DFT results

According to r2SCAN, Mn5CoZn4 in P4/mmm has a unit cell volume of 138.3 Å³ and a number of atoms in the cell of 10.

At the EAM (force field) level, TiCo₆Al₅ in Cmmm, no. 65 shows a volume of the unit cell of 319.9 Å³ and a number of atoms in the cell of 24.